Calculations on Cu1 Pd4 Sn1 (C2/m) with DFT-r2SCAN yield an energy above hull (E_hull) of 45 meV atom⁻¹, a cohesive energy of 4.26 eV per atom, a Fermi-level density of states of 0.39 per eV per atom, a band value of the electronic specific heat coefficient of 5.46 mJ/(mol K²), a density of 11.06 g/cm^3 and a SOC-corrected formation energy of -0.325 eV per atom.
With DFT-r2SCAN, we obtain for Ge3 S1 Sc8 Se4 (R-3m) an energy above hull (E_hull) of 0.0 meV atom⁻¹, a cohesive energy of 5.15 eV per atom, a Fermi-level density of states of 0.25 per eV per atom, a band value of the electronic specific heat coefficient of 9.6 mJ/(mol K²) and a density of 4.70 g/cm^3.
With DFT-r2SCAN, we obtain for La1 Mg3 Ni8 (R3m) an energy above hull (E_hull) of 16 meV atom⁻¹, a cohesive energy of 4.05 eV per atom, a Fermi-level density of states of 0.77 per eV per atom, a band value of the electronic specific heat coefficient of 21.8 mJ/(mol K²) and a density of 6.83 g/cm^3.
With DFT-r2SCAN, we obtain for Ti2Nb2GaC3 (P63/mmc) an energy above hull (E_hull) of 35 meV atom⁻¹, a cohesive energy of 6.77 eV per atom, a Fermi-level density of states of 0.58 per eV per atom, a band value of the electronic specific heat coefficient of 10.88 mJ/(mol K²) and a density of 6.47 g/cm^3.
With DFT-r2SCAN, we obtain for As2 Ba1 Mn1 Ru1 (I-4m2) an energy above hull (E_hull) of 119 meV atom⁻¹, a cohesive energy of 4.24 eV per atom, a Fermi-level density of states of 0.49 per eV per atom, a band value of the electronic specific heat coefficient of 5.85 mJ/(mol K²) and a density of 6.85 g/cm^3.
With r²SCAN+rVV10, we obtain for Ba2YMgTe5 (Cmc21) an energy above hull (E_hull) of 74 meV atom⁻¹, a cohesive energy of 4.16 eV per atom, a Fermi-level density of states of 0.61 per eV per atom, a band value of the electronic specific heat coefficient of 12.87 mJ/(mol K²), a density of 5.33 g/cm^3 and a SOC-corrected formation energy of -1.592 eV per atom.
Calculations on TaGeSi (P4/nmm) with DFT-r2SCAN yield an energy above hull (E_hull) of 94 meV atom⁻¹, a cohesive energy of 5.79 eV per atom, a Fermi-level density of states of 0.41 per eV per atom, a band value of the electronic specific heat coefficient of 2.88 mJ/(mol K²), a density of 9.71 g/cm^3 and a SOC-corrected formation energy of -0.291 eV per atom.
With DFT-r2SCAN, we obtain for Al3 Mn1 S8 Zn2 (R-3m) an energy above hull (E_hull) of 13 meV atom⁻¹, a cohesive energy of 4.02 eV per atom, a Fermi-level density of states of 0.16 per eV per atom, a band value of the electronic specific heat coefficient of 5.2 mJ/(mol K²) and a density of 3.44 g/cm^3.
With DFT-r2SCAN, we obtain for As1 Au1 Ce1 O1 (P4/nmm) an energy above hull (E_hull) of 42 meV atom⁻¹, a cohesive energy of 5.12 eV per atom, a Fermi-level density of states of 0.42 per eV per atom, a band value of the electronic specific heat coefficient of 4.00 mJ/(mol K²), a density of 9.99 g/cm^3 and a SOC-corrected formation energy of -1.847 eV per atom.
With r²SCAN+rVV10, we obtain for Li3 Pa1 Te6 Y2 (C2/m) an energy above hull (E_hull) of 29 meV atom⁻¹, a cohesive energy of 4.30 eV per atom, a Fermi-level density of states of 0.48 per eV per atom, a band value of the electronic specific heat coefficient of 13.6 mJ/(mol K²), a density of 5.79 g/cm^3 and a SOC-corrected formation energy of -1.341 eV per atom.
Calculations on In1 Sc3 Se1 (P2_1/m) with DFT-r2SCAN yield an energy above hull (E_hull) of 107 meV atom⁻¹, a cohesive energy of 4.31 eV per atom, a Fermi-level density of states of 0.59 per eV per atom, a band value of the electronic specific heat coefficient of 6.95 mJ/(mol K²) and a density of 4.92 g/cm^3.
Calculations on Au1 Nb5 Ta6 (Immm) with DFT-r2SCAN yield an energy above hull (E_hull) of 35 meV atom⁻¹, a cohesive energy of 6.97 eV per atom, a Fermi-level density of states of 1.00 per eV per atom, a band value of the electronic specific heat coefficient of 28.2 mJ/(mol K²), a density of 13.48 g/cm^3 and a SOC-corrected formation energy of -0.037 eV per atom.
With DFT-r2SCAN, we obtain for Cd2 F9 Na1 Rb3 (P-3m1) an energy above hull (E_hull) of 0.0 meV atom⁻¹, a cohesive energy of 3.51 eV per atom, a Fermi-level density of states of 0.21 per eV per atom, a band value of the electronic specific heat coefficient of 7.3 mJ/(mol K²) and a density of 4.50 g/cm^3.
Calculations on Hf2SnP (R3m) with DFT-r2SCAN yield an energy above hull (E_hull) of 84 meV atom⁻¹, a cohesive energy of 5.71 eV per atom, a Fermi-level density of states of 0.36 per eV per atom, a band value of the electronic specific heat coefficient of 3.40 mJ/(mol K²), a density of 10.3 g/cm^3 and a SOC-corrected formation energy of -0.866 eV per atom.
Calculations on Mg4 Pd1 Zn3 (P4/mmm) with DFT-r2SCAN yield an energy above hull (E_hull) of 56 meV atom⁻¹, a cohesive energy of 2.17 eV per atom, a Fermi-level density of states of 0.28 per eV per atom, a band value of the electronic specific heat coefficient of 5.20 mJ/(mol K²) and a density of 4.91 g/cm^3.
Calculations on La5Pb3P (P63/mcm) with DFT-r2SCAN yield an energy above hull (E_hull) of 0.0 meV atom⁻¹, a cohesive energy of 4.57 eV per atom, a Fermi-level density of states of 0.16 per eV per atom, a band value of the electronic specific heat coefficient of 3.33 mJ/(mol K²), a density of 7.55 g/cm^3 and a SOC-corrected formation energy of -1.092 eV per atom.
Calculations on Ge7 Y4 (C222_1) with DFT-r2SCAN yield an energy above hull (E_hull) of 15 meV atom⁻¹, a cohesive energy of 4.70 eV per atom, a Fermi-level density of states of 0.29 per eV per atom, a band value of the electronic specific heat coefficient of 7.6 mJ/(mol K²) and a density of 6.11 g/cm^3.
With DFT-r2SCAN, we obtain for Au4 Cu3 In1 (I4/mmm) an energy above hull (E_hull) of 33 meV atom⁻¹, a cohesive energy of 3.55 eV per atom, a Fermi-level density of states of 0.30 per eV per atom, a band value of the electronic specific heat coefficient of 5.60 mJ/(mol K²), a density of 14.43 g/cm^3 and a SOC-corrected formation energy of -0.086 eV per atom.
Calculations on As1 C2 Si1 V4 (P-6m2) with DFT-r2SCAN yield an energy above hull (E_hull) of 54 meV atom⁻¹, a cohesive energy of 5.76 eV per atom, a Fermi-level density of states of 0.63 per eV per atom, a band value of the electronic specific heat coefficient of 11.92 mJ/(mol K²) and a density of 5.96 g/cm^3.
With DFT-r2SCAN, we obtain for Au1 Ga5 Sr2 (Cmcm) an energy above hull (E_hull) of 45 meV atom⁻¹, a cohesive energy of 3.20 eV per atom, a Fermi-level density of states of 0.36 per eV per atom, a band value of the electronic specific heat coefficient of 6.72 mJ/(mol K²), a density of 6.74 g/cm^3 and a SOC-corrected formation energy of -0.556 eV per atom.
Calculations on Fe1 Mg3 Rh4 (Pmmm) with DFT-r2SCAN yield an energy above hull (E_hull) of 6 meV atom⁻¹, a cohesive energy of 4.38 eV per atom, a Fermi-level density of states of 0.33 per eV per atom, a band value of the electronic specific heat coefficient of 6.24 mJ/(mol K²) and a density of 7.82 g/cm^3.
Calculations on Mn2Pd9Sb (P4/mmm) with DFT-r2SCAN yield an energy above hull (E_hull) of 13 meV atom⁻¹, a cohesive energy of 4.20 eV per atom, a Fermi-level density of states of 0.64 per eV per atom, a band value of the electronic specific heat coefficient of 18.1 mJ/(mol K²), a density of 10.75 g/cm^3 and a SOC-corrected formation energy of -0.368 eV per atom.
Calculations on Co6 Mg1 P4 (P-6m2) with DFT-r2SCAN yield an energy above hull (E_hull) of 0.0 meV atom⁻¹, a cohesive energy of 4.50 eV per atom, a Fermi-level density of states of 0.40 per eV per atom, a band value of the electronic specific heat coefficient of 10.3 mJ/(mol K²) and a density of 6.78 g/cm^3.
Calculations on Cu1 Ir1 Zr1 (Cmcm) with DFT-r2SCAN yield an energy above hull (E_hull) of 0.0 meV atom⁻¹, a cohesive energy of 6.22 eV per atom, a Fermi-level density of states of 0.59 per eV per atom, a band value of the electronic specific heat coefficient of 4.14 mJ/(mol K²), a density of 11.75 g/cm^3 and a SOC-corrected formation energy of -0.644 eV per atom.
Calculations on Hf2TiSi2 (P4/mbm) with DFT-r2SCAN yield an energy above hull (E_hull) of 29 meV atom⁻¹, a cohesive energy of 6.19 eV per atom, a Fermi-level density of states of 0.37 per eV per atom, a band value of the electronic specific heat coefficient of 4.40 mJ/(mol K²), a density of 8.92 g/cm^3 and a SOC-corrected formation energy of -0.844 eV per atom.
Calculations on Al4 Pd2 Y1 (Pnma) with DFT-r2SCAN yield an energy above hull (E_hull) of 45 meV atom⁻¹, a cohesive energy of 4.59 eV per atom, a Fermi-level density of states of 0.35 per eV per atom, a band value of the electronic specific heat coefficient of 5.81 mJ/(mol K²) and a density of 5.62 g/cm^3.
With r²SCAN+rVV10, we obtain for Mo1 S4 Se2 V2 (P3m1) an energy above hull (E_hull) of 56 meV atom⁻¹, a cohesive energy of 4.67 eV per atom, a Fermi-level density of states of 0.19 per eV per atom, a band value of the electronic specific heat coefficient of 3.96 mJ/(mol K²) and a density of 4.64 g/cm^3.
With r²SCAN+rVV10, we obtain for Ca4 P1 (Pm-3m) an energy above hull (E_hull) of 123 meV atom⁻¹, a cohesive energy of 3.04 eV per atom, a Fermi-level density of states of 0.65 per eV per atom, a band value of the electronic specific heat coefficient of 7.65 mJ/(mol K²) and a density of 1.75 g/cm^3.
With DFT-r2SCAN, we obtain for Am2 Na1 S3 (Immm) an energy above hull (E_hull) of 0.0 meV atom⁻¹, a cohesive energy of 4.45 eV per atom, a Fermi-level density of states of 0.71 per eV per atom, a band value of the electronic specific heat coefficient of 10.08 mJ/(mol K²), a density of 6.99 g/cm^3 and a SOC-corrected formation energy of -2.046 eV per atom.
Calculations on Ir3 La2 Ru1 Si4 (P-4m2) with DFT-r2SCAN yield an energy above hull (E_hull) of 0.0 meV atom⁻¹, a cohesive energy of 6.51 eV per atom, a Fermi-level density of states of 0.29 per eV per atom, a band value of the electronic specific heat coefficient of 6.8 mJ/(mol K²), a density of 10.03 g/cm^3 and a SOC-corrected formation energy of -1.084 eV per atom.
Calculations on Pd1 Pt2 Te2 (P-1) with DFT-r2SCAN yield an energy above hull (E_hull) of 118 meV atom⁻¹, a cohesive energy of 4.22 eV per atom, a Fermi-level density of states of 0.39 per eV per atom, a band value of the electronic specific heat coefficient of 4.55 mJ/(mol K²), a density of 12.39 g/cm^3 and a SOC-corrected formation energy of -0.177 eV per atom.
Calculations on As1 Bi2 La4 Se1 (P2/m) with r²SCAN+rVV10 yield an energy above hull (E_hull) of 32 meV atom⁻¹, a cohesive energy of 5.15 eV per atom, a Fermi-level density of states of 0.31 per eV per atom, a band value of the electronic specific heat coefficient of 5.84 mJ/(mol K²), a density of 7.23 g/cm^3 and a SOC-corrected formation energy of -1.670 eV per atom.